Simulation summary

r²SCAN gives cubic Hf-Ni-Rh compound HfNi4Rh (space group No. 216) an interband ε2 (3 eV) of 11 and an interband ε2 (5 eV) of 9.3.
r²SCAN predicts that Y6In2C (space group Fm-3m) has an interband ε2 (0.5 eV) of 31, an interband ε2 (0.75 eV) of 44, an interband ε2 (1 eV) of 17, an interband ε2 (1.25 eV) of 24, an interband ε2 (1.5 eV) of 22 and an interband ε2 (2 eV) of 16.
r²SCAN gives rhombohedral Hf-Cu-In compound HfCu8In3 (space group No. 160) an interband ε2 (3 eV) of 15 and an interband ε2 (5 eV) of 7.6.
r²SCAN gives monoclinic scandium platinum silicide ScPt2Si3 (space group No. 12) an interband ε2 (3 eV) of 17 and an interband ε2 (5 eV) of 11.
r²SCAN gives rhombohedral Sc-Ni-Zn-Ga compound Sc4NiZn2Ga (space group No. 166) an interband ε2 (3 eV) of 15 and an interband ε2 (5 eV) of 7.8.
r²SCAN gives hexagonal Hf-Ti compound Hf4Ti3 (space group No. 176) an interband ε2 (0.5 eV) of 47, an interband ε2 (0.75 eV) of 46, an interband ε2 (1 eV) of 43, an interband ε2 (1.25 eV) of 37, an interband ε2 (1.5 eV) of 32 and an interband ε2 (2 eV) of 28.
r²SCAN gives hexagonal Sr-Pd-Ga compound SrPd3Ga2 (space group No. 191) an interband ε2 (0.5 eV) of 42, an interband ε2 (0.75 eV) of 30, an interband ε2 (1 eV) of 29, an interband ε2 (1.25 eV) of 31, an interband ε2 (1.5 eV) of 25 and an interband ε2 (2 eV) of 15.
r²SCAN predicts that orthorhombic Ag-Zn compound AgZn4 (space group No. 71) has an interband ε2 (3 eV) of 8.9 and an interband ε2 (5 eV) of 2.3.